Computed values

Zn2GeS4 [I-4] | DD-r2SCANH with spin-orbit coupling | excess of the least direct gap over the band gap by DD-r2SCANH: 0.00 eV
TmCuS₂ [Pnma] | DD-r2SCANH (remark: 4f levels left out) | excess of the least direct gap over the band gap by DD-r2SCANH: 0.08 eV
ZrSn₂O₆ [C2/m] | DD-r2SCANH with spin-orbit coupling | excess of the least direct gap over the band gap by DD-r2SCANH: 0.10 eV
K₂LiTaSe₂S₂ [Fmm2] | DD-r2SCANH with spin-orbit coupling | excess of the least direct gap over the band gap by DD-r2SCANH: 0.00 eV